DFT results

Q: What does r2SCAN give for Sr₄CuAu₃ in Pmm2?
A: The mean Bader charge (Sr) is 1.32 e, the mean Bader charge (Cu) is -0.97 e and the mean Bader charge (Au) is -1.44 e.

Q: What does PET-MAD, harmonic, on a structure that the potential relaxed and DFT didn't give for hexagonal MgB₂ (remark: without LO-TO splitting)?
A: The highest zone-center phonon frequency is 605 cm-1.